Crystal  Symmetry  Method  Result
BaCu₂GeS₄  P3₁21, #152  DFT (r2SCAN)  elastic modulus c11 107 GPa; elastic modulus c12 38.7 GPa; elastic modulus c13 42.3 GPa; elastic modulus c33 109 GPa; elastic modulus c44 33.9 GPa; elastic modulus c14 0.2 GPa
BaCuIrO₅  P-1, #2  DFT (r2SCAN)  elastic modulus c24 19.5 GPa; elastic modulus c25 4.9 GPa; elastic modulus c26 -22.3 GPa; elastic modulus c34 -39.2 GPa; elastic modulus c35 -0.4 GPa; elastic modulus c36 -2.3 GPa
La₂Ir₄InSi₃  P-4m2, #115  DFT (r2SCAN)  elastic modulus c11 217 GPa; elastic modulus c12 148 GPa; elastic modulus c13 130 GPa; elastic modulus c33 239 GPa; elastic modulus c44 63.0 GPa; elastic modulus c66 62.2 GPa
AgScTiS₄  Imma, #74  DFT (r2SCAN)  elastic modulus c11 119 GPa; elastic modulus c12 50.6 GPa; elastic modulus c13 61.5 GPa; elastic modulus c22 121 GPa; elastic modulus c23 74.0 GPa; elastic modulus c33 101 GPa
Y2MnFeO6  P21/c  r²SCAN+U  elastic modulus c46 -3.9 GPa
Sr₂IrPt₃Si₄  P-4m2, #115  DFT (r2SCAN)  elastic modulus c11 210 GPa; elastic modulus c12 85.0 GPa; elastic modulus c13 100 GPa; elastic modulus c33 188 GPa; elastic modulus c44 81.0 GPa; elastic modulus c66 50.5 GPa
Zr₃Rh₂In₃  P-62m, #189  DFT (r2SCAN)  elastic modulus c11 210 GPa; elastic modulus c12 95.4 GPa; elastic modulus c13 90.8 GPa; elastic modulus c33 177 GPa; elastic modulus c44 68.3 GPa
AlSiP3  Pnma  DFT (r2SCAN)  elastic modulus c11 205 GPa; elastic modulus c12 40.2 GPa; elastic modulus c13 53.2 GPa; elastic modulus c22 211 GPa; elastic modulus c23 40.1 GPa; elastic modulus c33 150 GPa
Cs₂U₂O₇  C2/m, #12  DFT (r2SCAN)  elastic modulus c11 165 GPa; elastic modulus c12 73.9 GPa; elastic modulus c13 24.5 GPa; elastic modulus c22 125 GPa; elastic modulus c23 23.9 GPa; elastic modulus c33 49.3 GPa
Sr₅YTe₆  C2/m, #12  r²SCAN+rVV10  elastic modulus c11 73.0 GPa; elastic modulus c12 20.2 GPa; elastic modulus c13 29.6 GPa; elastic modulus c22 73.7 GPa; elastic modulus c23 29.7 GPa; elastic modulus c33 63.5 GPa
SrYAuSi₃  Fmmm, #69  DFT (r2SCAN)  elastic modulus c11 205 GPa; elastic modulus c12 38.8 GPa; elastic modulus c13 66.2 GPa; elastic modulus c22 118 GPa; elastic modulus c23 42.2 GPa; elastic modulus c33 199 GPa
Ba₂Ag₂Al  C2/c, #15  DFT (r2SCAN)  elastic modulus c44 10.1 GPa; elastic modulus c55 17.6 GPa; elastic modulus c66 11.6 GPa; elastic modulus c15 -3.9 GPa; elastic modulus c25 0.4 GPa; elastic modulus c35 -4.1 GPa